First-principles data

Task: estimate the r2SCAN+rVV10 result for KTlSr2Br6 (potassium thallium strontium bromide) in No. 146.
Answer: electron effective mass m* 0.97 m_e

Task: estimate the r2SCAN meta-GGA result for Rb2KMnH6 (rubidium potassium manganese hydride) in No. 225.
Answer: electron effective mass m* 1.00 m_e

Q: What does GLLB-SC give for C5H4Br2OS2 in No. 15?
A: The electron effective mass m* is 2.45 m_e.

Task: estimate the r2SCAN meta-GGA result for Cs2NaSnOF5 in No. 107.
Answer: electron effective mass m* 0.58 m_e

Task: estimate the r2SCAN meta-GGA result for Ca2TeO5 in P21/c.
Answer: electron effective mass m* 0.63 m_e

Task: estimate the GGA-PBEsol result for Li2Ba2AsBi in No. 38.
Answer: electron effective mass m* 0.33 m_e

Q: What does r2SCAN meta-GGA give for RbBiO3 (rubidium bismuth oxide) in No. 148?
A: The electron effective mass m* is 0.50 m_e.

Task: estimate the r2SCAN meta-GGA result for Ca3Al2TiO8 (calcium aluminum titanium oxide) in No. 4.
Answer: electron effective mass m* 2.10 m_e